Calculated properties

| compound | symmetry | method | result |
|---|---|---|---|
| FeCa2O3 | P-3m1 | r2SCAN+rVV10 | volume of the unit cell (Z = 1) 72.80 Å³ |
| SnSi3C | Imm2 | PBEsol | unit cell volume (20 atoms) 363.3 Å³ |
| AuRbTe4 | C2/c | r2SCAN+rVV10 | volume of the conventional unit cell (Z = 4) 886.1 Å³ |
| CuZn4Si | P4/mmm | r2SCAN | conventional cell volume (Z = 1) 94.78 Å³ |
| PbCsI3 | I4/mcm | PBEsol | cell volume V (20 atoms) 941.3 Å³ |
| Hg3Nb3Ta12N7 | P-31m | r2SCAN | volume of the conventional unit cell 719.5 Å³; number of formula units Z 2 |
| Al4O5 | Cmcm | LDA+U | volume of the conventional unit cell 358.9 Å³; number of formula units Z 4 |
| PdPt4Sb2 | I4/mcm | r2SCAN+rVV10 | conventional cell volume 520.0 Å³; number of atoms in the cell 28 |
| Ta4Ti | R-3m | r2SCAN | unit cell volume (hexagonal axes, 15 atoms) 267.8 Å³ |
| Ni4Ce3Si4 | I4/mmm | r2SCAN | unit-cell volume (Z = 2) 376.6 Å³ |
| BeCsAs | P4/nmm | r2SCAN | volume of the unit cell (Z = 2) 156.1 Å³ |
| AlZnCd2Si2As5S | P1 | r2SCAN | volume of the conventional unit cell (Z = 1) 277.8 Å³; volume per atom 23.15 Å³ |
| ZnCu2S6 | Pnnm | r2SCAN+rVV10 | unit cell volume 299.3 Å³; number of atoms in the cell 18 |
| Y4As2Te3 | P-6m2 | PBEsol | unit cell volume (Z = 1) 270.9 Å³ |
| HfSn3O8 | C222 | MACE-MPA-0 (machine-learned potential) | volume of the conventional unit cell 338.7 Å³; number of atoms in the cell 24; volume per atom 14.11 Å³ |
| SnZnSbAs | Cc | r2SCAN+rVV10 | unit cell volume (Z = 4) 445.9 Å³ |